DFT results

With LDA, we obtain for the cobalt palladium germanide CoPdGe2 (space group P21) an atomic volume of 14 Å³ per atom.
Calculations on MoSeTe (space group P63mc) with r²SCAN yield an electron effective mass m* of 0.49 m_e.
Calculations on the copper manganese telluride Cu2Mn3Te4 (space group P-42m) with r²SCAN+rVV10 yield a density ρ of 5.80 g/cm³, an E_hull (compound itself excluded from the hull) of 54 meV/atom and an E_coh of 3.52 eV atom⁻¹.
With r²SCAN+rVV10, we obtain for the strontium antimonide Sr2Sb (space group I4/mmm) a formation energy per atom of -1.1 eV atom⁻¹.